Calculated properties

a photovoltaic cell's simulation (drift-diffusion, with HSE06's gap and AMSET on r²SCAN's bands) predicts that SnAlGaMgAs4 in Pc, #7 has a cell efficiency in sunlight of 17.5 %, a fill factor in sunlight of 77 %, a short-circuit current per watt in sunlight of 333 mA/W and an open-circuit voltage in sunlight of 0.68 V.